| Crystal | Symmetry | Theory | Remark | Result |
|---|---|---|---|---|
| C4H12CuN2O6 | C2/c | r2SCAN+rVV10 | - | field gradient Vzz (N) -4.49 ×10²¹ V/m²; field gradient's asymmetry (N) 0.12; quadrupole coupling size (N) 2.22 MHz; highest NQR line (N) 1.73 MHz; field gradient Vzz (Cu) -12.0 ×10²¹ V/m²; field gradient's asymmetry (Cu) 0.06 |
| rhombohedral NaNdS₂ (sodium neodymium sulfide) | R3̄m | DFT (r2SCAN) | - | mean on site force constant (Na) 28 N/m; mean on site force constant (Nd) 134 N/m; mean on site force constant (S) 90 N/m |
| monoclinic intermetallic SrCu₂Sn₂ | C2/m | DFT (r2SCAN) | metallic, and in good metals electrons carry most of the heat | electronic thermal conductivity by Wiedemann Franz at 300 K 38 W/(m K); bulk over shear modulus 1.79; longitudinal sound speed 3.99 km/s; transverse sound speed 2.26 km/s; mean sound speed 2.51 km/s; Debye temperature 265 K; minimum lattice thermal conductivity 0.60 W/(m K) |
| orthorhombic Cs₂AgSnBr₅ (cesium silver tin bromide) | Cmc2₁ | r2SCAN+rVV10 | - | electrons per atom (filled shells, Sn 5p) 1.5; electrons per atom (filled shells, Br 4p) 5.6; band centre from the valence band top (filled shells, Br 4p) -1.95 eV |